DFT results

Within HISS, the cobalt zinc boride Co₃Zn₂B₂ (No. 65) (FM ordering) (remark: doubtful: the cell isn't fully relaxed) is found to have a volume per atom of 10 A^3/atom.